formula & symmetry & method & result \\
\hline
Cu$_{5}$RuBr$_{12}$ & C2/m & r²SCAN+U+rVV10 & energy above hull 12 meV/atom; density 5.25 g/cm³ \\
Na$_{3}$La$_{3}$ZrTe$_{8}$ & R$\bar{3}$m & r²SCAN+rVV10 & energy above hull 36 meV/atom; cohesive energy 4.30 eV/atom; density 5.04 g/cm³; formation energy with spin-orbit coupling -1.485 eV/atom \\